{"compound": "Ca₂Ir₃O₈", "space_group": "R3̄m, No. 166", "method": "r²SCAN", "DOS(E_F) [per eV per atom]": 0.23}
{"compound": "U₃ScSb₅", "space_group": "P6₃/mcm, No. 193", "method": "r2SCAN+rVV10", "DOS(E_F) [per eV per atom]": 0.59}
{"compound": "PrCo2In", "space_group": "Pmma", "method": "r²SCAN", "DOS(E_F) [per eV per atom]": 0.51}
{"compound": "Ba2Au7Al12", "space_group": "P-6", "method": "r²SCAN", "DOS(E_F) [per eV per atom]": 0.32}